Computed values

We ran r2SCAN on Ni<sub>7</sub>Pt<sub>3</sub> [No. 25] and found that its average volume per atom is 12.2 Å3/atom.
We ran r2SCAN+rVV10 on rhombohedral rubidium iodate (11-20)/monoclinic HgCdO<sub>2</sub>(100) and found that its W<sub>sep</sub> is 0.60 J/m^2, its shortest interatomic distance across the interface is 2.40 Å and its interface dipole barrier is -0.74 eV.
When TiW<sub>2</sub> [No. 69] is calculated with r2SCAN, the mean Bader atomic volume of titanium is 11.0 Å3 and the mean Bader atomic volume of tungsten is 18.5 Å3.
When CaLa<sub>3</sub>Y<sub>3</sub> [No. 2] is calculated with r2SCAN, the electronic density of states at the Fermi level N(E<sub>F</sub>) is 1.14 per eV per atom.
We ran PET-OMat-S (machine-learned potential) on ScNiCuZn [No. 216] and found that its single-crystal elastic constant C44 is 23.71 GPa, its Poisson's ratio from the Hill-averaged bulk and shear moduli is 0.386, its aggregate compressional wave velocity V<sub>P</sub> is 4.683 km s⁻¹, its aggregate shear-wave velocity V<sub>S</sub> is 2.018 km s⁻¹ and its Θ<sub>D</sub> (elastic) is 279.9 K.
We ran r2SCAN + spin-orbit coupling on electrons in alpha-SnSe [No. 62] (remark: The undoped crystal's own electrons and holes change the coefficient by 10 μV/K or more up to 10¹⁸ per cm³ at 900 K, and the second set's often at heavier doping and lower temperature too. Those values hang on the gap, and on giving electrons and holes the same relaxation time. r2SCAN usually makes a gap too narrow. HSE06 gives these bands a gap of 1.01 eV) and found that its maximum power factor divided by relaxation time at 300 K is 20 ×10¹⁰ W/(m K² s), its maximum power factor divided by relaxation time at 600 K is 55 ×10¹⁰ W/(m K² s) and its maximum power factor divided by relaxation time at 900 K is 92 ×10¹⁰ W/(m K² s).
We ran AFQMC on cohesion (with the RPA's size correction) on NaSi2N3 [Cmc21] and found that its AFQMC cohesive energy is 5.41 eV per atom and its fraction of the cohesive energy due to electron correlation is 38 %.
We ran r2SCAN+U on ZnCoCr<sub>4</sub>O<sub>8</sub> [No. 216] (T/K = 300) and found that its frequency at which the normalised accumulated lattice thermal conductivity reaches 50% is 81 cm⁻¹ and its frequency at which the normalised accumulated lattice thermal conductivity reaches 90% is 234 cm⁻¹.
We ran r2SCAN on RbPdH<sub>2</sub>F<sub>8</sub> [No. 2] and found that its electron effective mass m<sub>e</sub>* (12° off the b-axis) is 3.1 m_0 and its electron mass 11° off the a-axis is 17 m_0.
We ran r2SCAN+rVV10 on amorphous Zr<sub>0.58</sub>Ta<sub>0.36</sub>Ti<sub>0.06</sub>O<sub>2.18</sub> (remark: a learned potential made the glass) and found that its Born effective charge averaged over O atoms is -2.55 e, its Born effective charge averaged over Ta atoms is 5.99 e, its Born effective charge averaged over Ti atoms is 4.91 e and its Born effective charge averaged over Zr atoms is 5.33 e.
We ran r2SCAN with HSE06 band edges on Li on Sr's site in Sr2Bi2O5 [P21/m] (site 2e at 0.11 0.25 0.15) (remark: further charges may be stable) and found that its number of unpaired electrons (q = 0) is 1 and its number of unpaired electrons (q = -1) is 0.00.
When Mn<sub>9</sub>Fe<sub>11</sub>Ge<sub>12</sub> [No. 189] (double counting: fixed, kelvin: 600) is calculated with r2SCAN+DMFT at 600 K with a fixed double counting, the magnetic-ion share of the DMFT DOS at the gap edge where that share is smaller (0 if gapless or if a wide band sets the gap) is 0.00 %.
When the (0001) surface of KZr3O2N2 [R-3m] is calculated with the study of adsorption in HSE06+D4 (starting from r2SCAN's structures), the energy of adsorption of CO from the D4-corrected HSE06 hybrid functional is -0.28 eV.
We ran r2SCAN on ordered CuTe<sub>0.5</sub>Se<sub>1.5</sub> [No. 9] and found that its shear modulus G is 18.3 GPa, its Young's modulus is 48.2 GPa, its Poisson's ratio is 0.32, its density is 5.83 g cm⁻³, its bulk modulus is 42.5 GPa and its A^U is 2.1.
We ran r2SCAN on Ca<sub>3</sub>Y<sub>2</sub>As<sub>3</sub> [No. 193] and found that its spectral bandwidth of optical hyperbolicity is 0.00 eV, its chroma in the L*a*b* color space is 7, its CIE 1976 lightness (L*) is 67, its CIELAB red–green component is -7, its CIELAB b* is -2 and its smallest principal plasma frequency ħω_p is 1.49 eV.
When electrons in CuAuAl<sub>2</sub>O<sub>4</sub> [No. 187] is calculated with HSE06 + spin-orbit coupling, the thermopower at 300 K for a doping level of 1e+18 cm⁻³ is -480 uV/K, the thermopower at 300 K for a doping level of 1e+19 cm⁻³ is -285 uV/K, the thermopower at 300 K for a doping level of 1e+20 cm⁻³ is -115 uV/K and the thermopower at 300 K for a doping level of 1e+21 cm⁻³ is -45 uV/K.
We ran r2SCAN on C40 TiSi<sub>2</sub> (22-43) and found that its specific surface energy is 1.85 J/m^2.
We ran HSE12s on V2Ru [I4/mmm] and found that its average volume per atom is 12.9 Å3/atom.
We ran r2SCAN on Li<sub>5</sub>ThP<sub>3</sub> [No. 63] and found that its Th 6d orbital occupancy per atom is 2.5, its Th 5f orbital occupancy per atom is 0.6, its band center ε_5f − E<sub>VBM</sub> of occupied Th states is -1.43 eV, its P 3p orbital occupancy per atom is 4.4 and its band center ε_3p − E<sub>VBM</sub> of occupied P states is -1.95 eV.
We ran r2SCAN on LiSrIn [No. 74] and found that its In 5s orbital occupancy per atom is 1.5, its occupied In 5s band centre relative to E<sub>F</sub> is -5.12 eV, its In 5p orbital occupancy per atom is 3.0 and its occupied In 5p band centre relative to E<sub>F</sub> is -1.32 eV.
We ran r2SCAN + spin-orbit coupling on C16H18N4Na2O12V2 [P-1] and found that its spin-orbit-induced spin splitting in the valence band is 0.00 meV, its valence-band spin-splitting coefficient α is 0.00 eV Å, its conduction band spin-splitting energy is 0.00 meV and its k-linear conduction-band spin-splitting coefficient is 0.00 eV Å.
When C<sub>18</sub>H<sub>14</sub>O<sub>2</sub>S<sub>2</sub> [No. 2] (2 GPa) is calculated with SCC-DFTB+LJ (tight binding), the computed smallest direct gap is 1.287 eV.
We ran r2SCAN on La<sub>3</sub>Pt<sub>7</sub>Cu<sub>2</sub> [No. 166] and found that its interband imaginary permittivity ε″ at 3 eV is 15 and its interband imaginary permittivity ε″ at 5 eV is 7.2.
When MnCuAu<sub>6</sub> [No. 12] is calculated with r2SCAN, the plasma frequency is 5.71 eV, the square root of the mean-square Fermi velocity is 8.20 ×10⁵ m/s, the ρ·λ is 13.1 ×10⁻¹⁶ Ω m², the minimum plasma energy ħω_p is 4.96 eV, the maximum plasma frequency is 6.47 eV and the figure of merit ρλ along the optimal transport axis is 10.6 ×10⁻¹⁶ Ω m².
When FeAl [No. 123] is calculated with r2SCAN, the lowest energy change on exchanging the positions of two dissimilar atoms is 1.08 eV.
We ran HSE06 on Pt<sub>3</sub>ZnGa<sub>2</sub> [No. 123] and found that its frequency of the lowest Γ-point optical mode (negative values denote imaginary frequencies) is 29.22 cm⁻¹.
We ran HSE06 on the V<sub>Zr</sub> defect in ZrS<sub>3</sub> [No. 11] (remark: further charges may be stable) and found that its E(+/0) - E<sub>VBM</sub> is 0.22 eV, its E<sub>CBM</sub> - E(+/0) is 1.76 eV, its E(0/−) - E<sub>VBM</sub> is 1.15 eV and its E<sub>CBM</sub> - E(0/−) is 0.83 eV.
When a tetragonal FeNi(101) contact on rhombohedral gallium oxide (0001) is calculated with r2SCAN+rVV10 with HSE06 band edges (remark: this method failed a lab check: a barrier's change between two metals on one substrate), the Φ<sub>Bn</sub> is 1.25 eV and the Φ<sub>Bp</sub> is 3.38 eV.
We ran AM05 on Nb<sub>5</sub>Bi [No. 65] and found that its density of states within about 0.2 eV of the Fermi energy is 0.867 states/eV per atom.
When Cu<sub>3</sub>TaTe<sub>3</sub>Se [No. 160] is calculated with r2SCAN + spin-orbit coupling (remark: The undoped crystal's own electrons and holes change the coefficient by 10 μV/K or more up to 10¹⁸ per cm³ at 900 K, and the second set's often at heavier doping and lower temperature too. Those values hang on the gap, and on giving electrons and holes the same relaxation time. r2SCAN usually makes a gap too narrow. HSE06 gives these bands a gap of 1.60 eV), the 600 K intrinsic carrier concentration is 1.1e+15 cm^-3 and the 900 K intrinsic carrier concentration is 1.1e+17 cm^-3.
When CrCoPt<sub>2</sub> [No. 139] is calculated with r2SCAN, the Cr 3d orbital occupancy per atom is 5.0, the occupied Cr 3d band centre relative to E<sub>F</sub> is -2.18 eV, the Co 3d orbital occupancy per atom is 7.6, the occupied Co 3d band centre relative to E<sub>F</sub> is -2.56 eV, the Pt 5d orbital occupancy per atom is 9.0 and the occupied Pt 5d band centre relative to E<sub>F</sub> is -3.91 eV.
When the F<sub>Se</sub> defect in BaLaAuSeS<sub>2</sub> [No. 63] is calculated with r2SCAN+rVV10 with HSE06 band edges, the E<sub>ZPL</sub> (electron capture, initial charge 0) is 1.33 eV, the lattice relaxation energy for electron capture by the 0 charge state is 0.90 eV, the avg. phonon energy (e⁻ capture at q = 0) is 16 meV and the configuration-coordinate crossing-point barrier for electron capture by the 0 charge state is 0.05 eV.